Simulation summary

Task: estimate the r2SCAN result for Ac2PuN4 (space group I4/mmm).
Answer: hull distance 4 meV atom⁻¹, cohesive energy per atom 5.50 eV per atom, D(EF) 0.27 per eV per atom, bare electronic specific heat coefficient γ 4.55 mJ/(mol K²), volumetric mass density 10.4 g/cm3 and E_form (SOC) -1.359 eV per atom